Calculated properties

Al1 Na1 Se2 in No. 5, -2.4% uniaxial strain parallel to [010]; DFT-r2SCAN; longest Al–neighbour distance in the first coordination sphere 2.405 angstrom; average lateral strain 0.386 %